DFT results

V-Al-Pb compound V2Al9Pb3 in P-3m1 | GGA-PBE | cell volume (14 atoms) 295.8 Å³
lithium ruthenium zinc antimonide (LiRuZnSb) in F-43m | r²SCAN+rVV10 | cell volume 244.0 Å³ | number of formula units Z 4 | volume per atom 15.25 Å³
CaMnF6 in P312 | PBEsol+U | cell volume 104.1 Å³ | number of formula units Z 1
Al2Pt in P4/mmm | MACE-MPA-0 (machine-learned potential) (remark: doubtful: it relaxed to a cell whose proportions differ from the given one's by over 8%) | cell volume (3 atoms) 52.85 Å³
cesium scandium selenide (CsScSe2) in R-3m | GGA-PBE | cell volume (hexagonal axes) 356.2 Å³ | number of formula units Z 3
Ag2HgSiTe2Se2 in C2 | r²SCANh | cell volume (Z = 2) 458.2 Å³
Ta-Ti-Ir compound Ta2TiIr in Fm-3m | GGA-PBEsol | cell volume (16 atoms) 254.4 Å³
BiMgO3 in R3 | r²SCAN | cell volume (hexagonal axes) 378.0 Å³ | number of formula units Z 6
BaSbO2Cl in Cmcm | r²SCAN | cell volume 421.3 Å³ | number of atoms in the cell 20
tantalum manganese iron antimonide (Ta7MnFe8Sb8) in F-43m | r²SCAN | cell volume 1654 Å³ | number of formula units Z 4 | volume per atom 17.23 Å³
Sn4Zn4Te3Se5 in Cmm2 | r²SCAN+rVV10 | cell volume 906.8 Å³ | number of formula units Z 2
Sc-Nb-Mg compound ScNb2Mg in P4/mmm | GGA-PBEsol | cell volume (Z = 1) 75.57 Å³ | volume per atom 18.89 Å³
Ca-Mg-Pd compound CaMg3Pd2 in P6/mmm | r²SCAN | cell volume (Z = 1) 125.1 Å³
PbSi5C2Ge4 in Cm | GFN1-xTB (tight binding) | cell volume (24 atoms) 470.6 Å³ | volume per atom 19.61 Å³
indium bismuth tin sulfide (InBiSnS) in R3m | GGA-PBEsol | cell volume (hexagonal axes) 374.9 Å³ | number of formula units Z 3
platinum rhenium sulfide (PtReS4) in P2/m | LDA | cell volume (Z = 1) 100.3 Å³ | volume per atom 16.71 Å³
tantalum gallium zinc carbide (Ta4GaZnC2) in P-6m2 | r²SCAN+D3(BJ)-ATM+SOC | cell volume (Z = 1) 112.7 Å³ | volume per atom 14.09 Å³
CdTc2O8 in P-3m1 | r²SCAN | cell volume 196.6 Å³ | number of atoms in the cell 11
In2OTe2 in I41md | HSE | cell volume (20 atoms) 796.5 Å³
CdHgZn2Se4 in R3m | PET-MAD-S 1.6+D3(BJ) (machine-learned potential) | cell volume (hexagonal axes) 610.8 Å³ | number of formula units Z 3
Rh2Pt7 in Fmmm | SevenNet-l3i5 (machine-learned potential) | cell volume (Z = 4) 554.8 Å³
NdAlGe in I41md | LDA | cell volume 253.4 Å³ | number of atoms in the cell 12
Hf-Au compound HfAu2 in I4/mmm | PET-OMAD-S (machine-learned potential) | cell volume (Z = 2) 107.5 Å³
barium copper silicide (BaCuSi) in P-6m2 | GGA-PBEsol | cell volume 72.43 Å³ | number of formula units Z 1 | volume per atom 24.14 Å³
uranium germanide (UGe3) in Pm-3m | PBEsol+SOC | cell volume 71.49 Å³ | number of atoms in the cell 4 | volume per atom 17.87 Å³
C15 Pt2La in Fd-3m | HSE06+D3 | cell volume 452.2 Å³ | number of atoms in the cell 24
Cs3RbS2 in P-4m2 | MS2 | cell volume 261.2 Å³ | number of atoms in the cell 6
delafossite CuAlO2 in R-3m | r²SCAN+rVV10 | cell volume (hexagonal axes) 117.8 Å³ | number of atoms in the cell 12
AgAl3In2Se8 in P-4 | r²SCAN | cell volume 373.0 Å³ | number of atoms in the cell 14
barium calcium phosphide (BaCa2P2) in P-3m1 | SCAN | cell volume 154.3 Å³ | number of atoms in the cell 5
nickel germanide (NiGe2) in Cmce | vdW-DF-cx | cell volume (24 atoms) 361.5 Å³
SnMg2GeO6 in Cm | rigid-ion Morse (force field) | cell volume (20 atoms) 238.1 Å³